First-principles data

At the DFT (LDA) level, NbV₂S₃ [No. 155] shows a density of states within about 0.4 eV of the Fermi level of 0.692 states/eV per atom and an energy of mixing from NbS and VS in the P-6m2 structure of 32.22 meV/atom.
According to vdW-DF3-opt2, YAsTe [No. 129] has a density of states within about 0.4 eV of the Fermi level of 0.336 states/eV per atom.
According to TPSS, HfWO4 [I41md] (on the lattice of IrWO4) has a density of states within about 0.4 eV of the Fermi level of 0.370 states/eV per atom.
At the HISS level, WNi₇ [No. 187] (remark: doubtful: the average over energy may be far from the value at the Fermi level itself, and can even change the other way) shows a density of states within about 0.4 eV of the Fermi level of 0.483 states/eV per atom.
According to DFT (LDA), Mg₇CuSi₄ [No. 8] (pair in the middle configuration) has a density of states within about 0.4 eV of the Fermi level of 0.294 states/eV per atom.
According to BEEF-vdW, As replacing P in Mo₃P [No. 5] (1 of 8 replaced) has a density of states within about 0.4 eV of the Fermi level of 0.724 states/eV per atom.
According to r²SCAN+SOC, Sc₆AsP₂Sb₃ [No. 12] (biaxial ε_∥ = -0.5%, (010) plane) has a density of states within about 0.4 eV of the Fermi level of 0.196 states/eV per atom.
At the DFT-PBEsol level, Zn2Si [Fm-3m] shows a density of states within about 0.4 eV of the Fermi level of 0.229 states/eV per atom, a shear modulus (Hill average) of 24.27 GPa, a Young's modulus (Hill average) of 66.37 GPa, an elastic constant C11 of 106.4 GPa, an elastic constant C12 of 72.03 GPa and an elastic constant C44 of 30.57 GPa.
At the r²SCAN+D3(BJ) level, Sn₂S₃ [No. 12] shows a density of states within about 0.4 eV of the Fermi level of 0.309 states/eV per atom and a highest zone-centre vibration of the computed cell of 298.5 cm⁻¹.
At the DFT-r2SCAN level, LaCu₄Sn₂ [No. 140] shows a density of states within about 0.4 eV of the Fermi level of 0.275 states/eV per atom, a shear modulus (Hill average) of 38.79 GPa, a Young's modulus (Hill average) of 102.9 GPa, an elastic constant C11 of 158.1 GPa, an elastic constant C12 of 65.75 GPa and an elastic constant C13 of 56.06 GPa.
At the DFT-PBEsol level, Al replacing Ge (next to 4 Co) in Sr₂RuCo₃Ge₄ [No. 21] (1 of 12 replaced) (remark: doubtful: it relaxed to a cell whose proportions differ from the given one's by over 8%) shows a density of states within about 0.4 eV of the Fermi level of 0.610 states/eV per atom.
According to DFT-HSE06, HfZrTiAlN [No. 51] (2/2 SL) has a density of states within about 0.4 eV of the Fermi level of 0.390 states/eV per atom.
At the MS1 level, Gd substituting for Y in AlB2-type YB2 [P6/mmm] (1 in 18) shows a density of states within about 0.4 eV of the Fermi level of 0.312 states/eV per atom, a spin polarisation near the Fermi level of -1.22 %, a net spin moment of the cell of 7.696 μB and a largest spin moment on one atom of 6.933 μB.
According to HSE12s, Y₆AsPSe₄ [No. 12] has a density of states within about 0.4 eV of the Fermi level of 0.358 states/eV per atom and an energy of mixing from Y3PSe2 and Y3AsSe2 in the P-3m1 structure of 0.460 meV/atom.
According to optB88-vdW, In₂Ga₃BSb₆ [No. 25] has a density of states within about 0.4 eV of the Fermi level of 0.104 states/eV per atom.
At the r²SCAN+SOC level, Hf₄N₅ [No. 87] shows a density of states within about 0.4 eV of the Fermi level of 0.180 states/eV per atom.
According to DFT-HSE06, Y₄SnPTe₂ [No. 65] (P2/m ordering, 62% unlike pairs) has a density of states within about 0.4 eV of the Fermi level of 0.292 states/eV per atom.
At the MGGAC level, P substituting for O (next to 2 Ti and 1 V) in WTi2VO8 [Cmmm] (1 in 16) (remark: not the ground state) shows a density of states within about 0.4 eV of the Fermi level of 0.256 states/eV per atom, a spin polarisation near the Fermi level of 49.50 %, a net spin moment of the cell of 4.998 μB and a largest spin moment on one atom of 2.372 μB.
At the HSEsol level, Cd₂SnGeAs₄ [No. 121] shows a density of states within about 0.4 eV of the Fermi level of 0.051 states/eV per atom.
According to DFT-PBEsol, a neutral Hf vacancy defect in HfTiN [No. 156] (periodic cell with 27 atoms) has a density of states within about 0.4 eV of the Fermi level of 0.764 states/eV per atom.
According to DFT-HSE06, Mn replacing Ti (11-fold site) in Ti₆GeSi₂ [No. 157] (1 of 18 replaced) (remark: doubtful: the cells may be in different spin or electronic states, so their differences needn't come from the stated change) has a density of states within about 0.4 eV of the Fermi level of 0.417 states/eV per atom.
According to r²SCAN+SOC, neutral antisite Rh on the Ir sublattice in NbIr₂Rh [No. 123] (periodic cell with 32 atoms) has a density of states within about 0.4 eV of the Fermi level of 0.444 states/eV per atom.
At the DFT-PBEsol level, a neutral Pd vacancy defect (next to 1 In, 7 Pd and 3 Sn) in Pd₈InSn₂ [No. 71] (periodic cell with 33 atoms) shows a density of states within about 0.4 eV of the Fermi level of 0.361 states/eV per atom.
According to DFT-HSE06, Ni₂HfGe₂ [No. 139] has a density of states within about 0.4 eV of the Fermi level of 0.379 states/eV per atom.
At the r²SCAN+D3(BJ) level, W substituting for Hf (site 3 of 3) in Hf3NbMo2N6 [R3] (1 in 12) shows a density of states within about 0.4 eV of the Fermi level of 0.242 states/eV per atom.
At the r²SCAN+D3(BJ)-ATM level, a neutral Pd vacancy (6-fold site) in Pd5CuSe8 [I-4m2] (28-atom cell) shows a density of states within about 0.4 eV of the Fermi level of 0.525 states/eV per atom.
According to DFT-HSE06, Co₄NiPtGa₆ [No. 139] (external pressure of 10 GPa) has a density of states within about 0.4 eV of the Fermi level of 0.194 states/eV per atom.
At the DFT-PBEsol level, a neutral Sr vacancy defect (14-fold site) in Ba₂Sr₃In₅Sn [No. 187] (periodic cell with 33 atoms) shows a density of states within about 0.4 eV of the Fermi level of 0.469 states/eV per atom.
According to TM, Cu₄Ge₂Se₃S₃ [No. 25] (2/2 SL) has a density of states within about 0.4 eV of the Fermi level of 0.161 states/eV per atom.
According to OFR2, Zr₄BiAs₃Se₄ [No. 8] has a density of states within about 0.4 eV of the Fermi level of 0.219 states/eV per atom.
At the AM05 level, Mg6Ga3SiGe2 [C2] shows a density of states within about 0.4 eV of the Fermi level of 0.235 states/eV per atom.
According to DFT-HSE06, Ti₂Nb₃CrN₆ [No. 156] (cell parameters taken from Hf₂Nb₃CrN₆) has a density of states within about 0.4 eV of the Fermi level of 0.331 states/eV per atom, a spin polarisation near the Fermi level of -2.84 % and a largest spin moment on one atom of 2.543 μB.